Computed values

Cs$_{2}$MoF$_{6}$ [No. 164]
functional: TPSS
unit-cell volume (Z = 1): 185.8 Å³

FeCoSi [No. 62]
functional: PBEsol
volume of the conventional unit cell (12 atoms): 124.0 Å³

Y$_{2}$Ni$_{4}$ZnAs$_{3}$ [No. 115]
functional: r2SCAN
unit cell volume: 155.4 Å³
number of atoms in the cell: 10
volume per atom: 15.54 Å³

Mn$_{4}$Ni$_{5}$Zn [No. 123]
functional: r2SCAN
unit cell volume: 122.6 Å³
number of atoms in the cell: 10

galenobismutite (PbBi$_{2}$S$_{4}$)
functional: B3LYP
remark: it relaxed far from the starting structure
unit cell volume: 804.2 Å³
number of atoms in the cell: 28

TiTaNbC$_{3}$ [No. 6]
functional: r2SCAN
cell volume V: 130.6 Å³
number of atoms in the cell: 12

CaPbTe$_{2}$ [No. 123]
functional: HSE06
cell volume V: 134.7 Å³
number of atoms in the cell: 4
volume per atom: 33.68 Å³

BaSrPdGa [No. 160]
functional: r2SCAN+rVV10
cell volume V (hexagonal axes): 429.9 Å³
number of atoms in the cell: 12